{"formula": "LaInTe2", "sg": "Amm2", "xc": "r²SCAN + SOC", "remark": "The undoped crystal's own electrons and holes change the coefficient by 10 μV/K or more up to 10¹⁹ per cm³ at 600 K and up to 10²⁰ at 900 K, and the second set's often at heavier doping and lower temperature too. Those values, of which some even have their sign reversed, hang on the gap, and on giving electrons and holes the same relaxation time. r2SCAN usually makes a gap too narrow. HSE06 gives these bands a gap of 0.41 eV", "electrical conductivity per relaxation time σ/τ of the undoped material at 300 K [×10¹⁸ per Ω m s]": 0.015, "electrical conductivity per relaxation time σ/τ of the undoped material at 600 K [×10¹⁸ per Ω m s]": 0.58, "electrical conductivity per relaxation time σ/τ of the undoped material at 900 K [×10¹⁸ per Ω m s]": 2.4}
{"formula": "orthorhombic Ta3GeB", "sg": "Cmcm, #63", "xc": "DFT (r2SCAN)", "incompressibility [GPa]": 223}
{"formula": "CoPa2SnO8", "sg": "Cmmm", "xc": "r²SCAN+U", "me* (DOS) [m0]": 13, "CB effective density of states at 300 K [cm⁻³]": 1.1e+21, "energy difference from the first conduction band to the next with the same spin [eV]": 0.00, "hole mass [m0]": 6.2, "hole DOS effective mass [m0]": 8.5, "Nv at 300 K [cm⁻³]": 6.2e+20}
{"formula": "trigonal PdCrIrO6", "sg": "P-31c, #163", "xc": "DFT (r2SCAN)", "average Pd Bader charge [e]": 1.46, "average Cr Bader charge [e]": 2.00, "average Ir Bader charge [e]": 2.03, "average O Bader charge [e]": -0.91}
{"formula": "hexagonal Zr6PdSb2", "sg": "P-62m, #189", "xc": "DFT (r2SCAN)", "Vzz at the Pd nucleus [×10²¹ V/m²]": 15.3, "asymmetry parameter η of the Pd EFG tensor": 0.00, "magnitude of the Pd quadrupole coupling constant [MHz]": 245, "highest pure quadrupole resonance frequency of palladium [MHz]": 73.4, "Vzz at the Sb nucleus [×10²¹ V/m²]": 1.99, "asymmetry parameter η of the Sb EFG tensor": 0.00}
{"formula": "cubic TiSn2TaO6", "sg": "Fm-3m, #225", "xc": "DFT (r2SCAN)", "mean density of states in a window of roughly ±0.2 eV centred on EF [states/eV per atom]": 0.349}
{"formula": "tetragonal Ba2Cu4BiSb3", "sg": "P-4m2, #115", "xc": "DFT (r2SCAN)", "Re(ε) at 633 nm": 9.8, "imaginary dielectric function ε2(633 nm)": 8.5}
{"formula": "BaMg2Pd2Ga2", "sg": "R-3m", "xc": "DFT (r2SCAN)", "Re(ε) at 633 nm": -6.7, "imaginary dielectric function ε2(633 nm)": 7.4}
{"formula": "monoclinic C6H4BrNO2", "sg": "P21/c, #14", "xc": "r²SCAN+rVV10", "theoretical band gap Eg [eV]": 3.4}
{"formula": "Ca2BiO2(AsO4)", "sg": "Cmc21", "case": "interstitial O, in the growth that favours it most", "xc": "r²SCAN with HSE06 band edges", "remark": "further charges may be stable", "E_form at the VBM (q = +1) [eV]": 1.67, "E_form at the VBM (q = 0) [eV]": 2.30, "E_form at the VBM (q = -1) [eV]": 4.20, "E_form at the VBM (q = -2) [eV]": 5.73}
{"formula": "cubic Ag2CaGe", "sg": "Fm-3m, #225", "xc": "RPA@r²SCAN", "formation enthalpy [eV per atom]": -0.1}
{"formula": "monoclinic Zn2(O2)(SeO4)2", "sg": "P21/c, #14", "xc": "DFT (r2SCAN)", "average Zn Bader charge [e]": 1.46, "average Se Bader charge [e]": 3.05, "average O Bader charge [e]": -0.90}
{"formula": "monoclinic Rb3Y2AcSe6", "sg": "C2/m, #12", "xc": "r²SCAN+rVV10", "number of electrons in occupied 4p states per Rb atom": 6.0, "centroid of the occupied Rb 4p PDOS (E_VBM = 0) [eV]": -10.28, "number of electrons in occupied 4d states per Y atom": 1.7, "number of electrons in occupied 6d states per Ac atom": 1.8, "number of electrons in occupied 5f states per Ac atom": 0.5, "centroid of the occupied Ac 5f PDOS (E_VBM = 0) [eV]": -2.27}
{"formula": "monoclinic Zn3O(SO4)2", "sg": "P21/m, #11", "case": "lithium replacing zinc, site multiplicity 2, Wyckoff letter e, coordinates 0.37 0.25 0.26", "xc": "hybrid DFT (HSE06)", "remark": "further charges may be stable", "transition level ε(0/-) measured from the VBM [eV]": 0.66, "transition level ε(0/-) measured down from the CBM [eV]": 4.96}
{"formula": "X1-La2SiO5", "xc": "r²SCAN+U ΔSCF, scaled to measurement", "estimated lowest 4f→5d absorption energy of Ce³⁺ [eV]": 3.45}
{"formula": "rhombohedral SrB2SiO6", "sg": "R-3, #148", "case": "lattice fixed to that of CaB2SiO6", "xc": "DFT-PBEsol", "remark": "without LO-TO splitting", "highest Γ-point phonon frequency [cm^-1]": 1309}